Calculated properties

crystal	symmetry	case	experiment	theory	remark	result
Cu$_{2}$MgSiSe$_{4}$	I-42m, tetragonal	-	-	LDA	-	harmonic mean of the directional hole effective masses 0.320 m0
wurtzite AlP	-	-	-	r²SCAN	-	effective e$_{33}$ along the optimum direction 0.10 C/m²; piezoelectric coefficient d$_{33}$ maximized over crystal orientation 0.7 pC/N; max. shear d coefficient 1.4 pC/N; magnitude of the hydrostatic piezoelectric strain constant 0.1 pC/N; maximum longitudinal piezoelectric voltage coefficient 8.4 mV m/N; highest thickness coupling coefficient k_t² 0.1 %
rock salt-structured ZrN(110)/RuAl(110) interface	-	-	-	r2SCAN+rVV10	-	work of separation 3.40 J m-2; min(W$_{sep}$, 2γ_metal) 3.40 J m-2; Young–Dupré contact angle 75.0 degrees; interfacial separation 2.01 Å
NiB$_{4}$	R-3m, rhombohedral	(0001) plane strained biaxially by -0.8%	-	PBEsol+DMFT	-	max. long-lived d moment (PM state) 0.003 μ_B; largest instantaneous d-shell magnetic moment 1.049 μ_B; m*/m$_{band}$ 1.059
Nb$_{2}$Pb$_{3}$O$_{8}$	R-3m, rhombohedral	using the Ba$_{3}$Nb$_{2}$O$_{8}$ cell parameters	-	HSE	-	minimum optical phonon frequency ω$_{min}$ at the Γ point (imaginary modes negative) -53.34 cm-1
InSb	-	(001) plane strained biaxially by +2%	unstrained InSb (zincblende, F-43m): band gap = 0.17 eV (300 K)	HSE	-	computed energy gap 0.0 eV
Mg2Hg2Se3S	Pm	-	-	r²SCAN	doubtful	harmonic mean of the directional hole effective masses 0.615 m0
GaN	-	interstitial In diffusion, q=+1	-	r²SCAN	In r2SCAN a form with the displaced host atom further from the guest, or the host further rearranged, lies up to 0.2 eV below the lowest compact form	E$_{m}$ in the (0 0 1) plane 1.53 eV; 3D migration energy E$_{m}$ (upper bound) 2.40 eV